Task: estimate the r²SCAN+U result for Mn3Sn(PO4)6 (P1, triclinic).
Answer: maximum local spin magnetic moment μ_spin within a sphere 2.56 μB

Task: estimate the r²SCAN+SOC result for hole carriers in Ca3InAs2N (Immm, orthorhombic) (remark: The undoped crystal's own electrons and holes change the coefficient by 10 μV/K or more up to 10¹⁹ per cm³ at 300 K, up to 10²⁰ at 600 K and up to 10²⁰ at 900 K, and the second set's often at heavier doping and lower temperature too. Those values, of which some even have their sign reversed, hang on the gap, and on giving electrons and holes the same relaxation time. r2SCAN usually makes a gap too narrow. HSE06 gives these bands a gap of 0.02 eV).
Answer: maximum PF/τ at 300 K with a Seebeck coefficient of at least 100 μV/K in magnitude 3.7 ×10¹⁰ W/(m K² s) and maximum PF/τ at 600 K with a Seebeck coefficient of at least 100 μV/K in magnitude 20 ×10¹⁰ W/(m K² s)

Task: estimate the r²SCAN+rVV10 result for ZrBi3 (Cmcm, orthorhombic).
Answer: mean net atomic charge of Zr from Bader analysis 1.32 e and mean net atomic charge of Bi from Bader analysis -0.44 e

Task: estimate the r2SCAN meta-GGA result for Ru3Sn2S2 (R-3m, rhombohedral).
Answer: Vzz at the Ru nucleus -7.30 ×10²¹ V/m², quadrupole asymmetry parameter for ruthenium 0.20, Ru quadrupolar coupling constant CQ (absolute value) 81.2 MHz, maximum ruthenium nuclear quadrupole resonance (NQR) frequency 24.2 MHz, Vzz at the S nucleus -2.58 ×10²¹ V/m² and quadrupole asymmetry parameter for sulfur 0.00